Calculated properties

orthorhombic AlSbO4 (Cmmm) was studied in r2SCAN shifted to the HSE06 gap, where its long-wavelength refractive index equals 1.86, its electronic dielectric constant equals 3.48, its n at 589 nm equals 1.89, its birefringence in the long-wavelength limit equals 0.075, its birefringence Δn at 589 nm equals 0.075 and its Vd equals 48.
Within r2SCAN with spin–orbit coupling, CrPO4·H2O (C2/c) is found to have a magnetocrystalline anisotropy coefficient of 0.058 MJ/m³ and a spin-only magnetisation of 0.42 T.
hexagonal Mg3RuRh2In3 (P-62m) was studied in r2SCAN, where its plasma frequency equals 4.36 eV, its RMS Fermi velocity equals 5.88 ×10⁵ m/s, its product of electrical resistivity ρ and carrier mean free path λ equals 15.6 ×10⁻¹⁶ Ω m², its min. plasma freq. equals 3.79 eV, its maximum Drude plasma frequency equals 4.62 eV and its ρλ along the most favorable axis equals 14.1 ×10⁻¹⁶ Ω m².
Within HSE06 with spin–orbit coupling, mobile holes (h⁺) in monoclinic NaBr·2H2O (P2_1/c) (remark: The holes are so heavy that they may hop rather than move in bands, which the calculation assumes) is found to have a (S²σ/τ)_max at T = 300 K of 3.3 ×10¹⁰ W/(m K² s), a (S²σ/τ)_max at T = 600 K of 3.2 ×10¹⁰ W/(m K² s) and a (S²σ/τ)_max at T = 900 K of 3.2 ×10¹⁰ W/(m K² s).
tetragonal MgNiO2 (P4/mmm) was studied in r2SCAN+U, where its modulus of rigidity equals 124 GPa and its E-modulus equals 305 GPa.
Within r2SCAN, tetragonal SrVHO2 (P4/mmm) is found to have an E_hull of 0.0 meV atom⁻¹, an atomization energy per atom of 5.18 eV/atom and a mass density of 5.04 g/cm^3.
Within r2SCAN, hexagonal Ta2RhAl3 (P6_3/mmc) (remark: metallic, and in good metals electrons carry most of the heat) is found to have a κe (Wiedemann–Franz, 300 K) of 18 W/m·K, a bulk-to-shear modulus ratio of 1.65, a speed of longitudinal sound waves of 5.90 km/s, a speed of sound (transverse waves) of 3.41 km/s, a mean sound velocity vm of 3.79 km/s, a Debye temperature of 455 K and a glass limit of κ_lat of 1.2 W/m·K.
a-Hf0.8B0.2O1.9/GaN was studied in r2SCAN with hybrid band edges (remark: a learned potential made the glass; this method failed a lab check: barrier for electrons), where its CBO (Hf0.8B0.2O1.9 relative to GaN) equals 2.07 eV.
rhombohedral GaAl2B2As5 (R3m) was studied in evGW0@r2SCAN, where its strong-absorption onset (α = 10 μm⁻¹) equals 3.078 eV, its 589 nm reflectivity equals 28.39 %, its n at 589 nm equals 3.279, its extinction coefficient κ (λ = 589 nm) equals 0.084, its n at 193 nm equals 2.158 and its extinction coefficient κ (λ = 193 nm) equals 3.314.
CsFeO2 (P213) was studied in PBEsol, where its volume per atom equals 18.0 Å³/atom.
Within r2SCAN+rVV10 with HSE06 band edges, cubic BeSe(110) on trigonal ZrSe2(0001) is found to have a VBO (BeSe relative to ZrSe2) of -0.56 eV and a CBO (BeSe relative to ZrSe2) of 1.93 eV.
tetragonal Ca2Pd5InAl2 (P4/mbm) was studied in r2SCAN, where its Pd 4d orbital occupancy per atom equals 9.5, its occupied Pd 4d band centre relative to EF equals -3.48 eV, its In 5s orbital occupancy per atom equals 1.2, its occupied In 5s band centre relative to EF equals -6.11 eV, its In 5p orbital occupancy per atom equals 2.4 and its occupied In 5p band centre relative to EF equals -2.82 eV.
tetragonal CrPd4CuGa2 (P4/mmm) was studied in r2SCAN with spin–orbit coupling, where its spin-only magnetisation equals 0.47 T.
wurtzite GeC (P63mc) was studied in HSE06, where its calculated minimum direct energy gap equals 3.99 eV and its mass density equals 5.93 g/cm^3.
Within LDA, HgGaI4 (P-1) is found to have a lowest zone-centre optic mode frequency (negative when imaginary) of 18.01 1/cm.
Within r2SCAN, hexagonal La5Pb3As (P6_3/mcm) is found to have a real part of the dielectric function at 633 nm of 8.9 and an imaginary relative permittivity (2nk) at 633 nm of 17.
Within r2SCAN, HoAsSe (Pnma) is found to have a root-mean-square displacement of Ho along one axis at 0 K of 0.033 angstrom, a root-mean-square displacement of As along one axis at 0 K of 0.041 angstrom and a root-mean-square displacement of Se along one axis at 0 K of 0.039 angstrom.
tetragonal YZr4Zn5 (P4/mmm) was studied in r2SCAN, where its dNN(Zr–Zn) equals 2.86 angstrom and its dNN(Y–Zn) equals 3.06 angstrom.
monoclinic C5H5N5 (P2_1/c) was studied in r2SCAN+rVV10, where its calculated energy gap equals 4.20 eV.
Within SevenNet-l3i5 (machine-learned potential), tetragonal La6Zn4AlSi (I4/mmm) is found to have a bulk modulus B0 of 50 GPa.
non-crystalline Cu33Zr67 was studied in r2SCAN (remark: a learned potential made the glass), where its electrical resistivity at 300 K from the Kubo-Greenwood formula equals 161 μΩ cm.
tetragonal Al2GeSe (I-42d) was studied in r2SCAN, where its ab-plane effective electron mass equals 0.45 m_0 and its electron m* (∥ c) equals 0.36 m_0.
cubic Ti6AuGa (Pm-3) was studied in r2SCAN, where its distance between nearest titanium atoms equals 2.52 angstrom, its dNN(Ti–Au) equals 2.83 angstrom and its dNN(Ti–Ga) equals 2.84 angstrom.
Within r2SCAN, hexagonal CoPd6PtSi4 (P-62m) is found to have a volume per atom of 14.0 Å³/atom.